HSE06 run on NaHf2N3 in P-3m1 finished: calculated minimum direct energy gap = 3.778 eV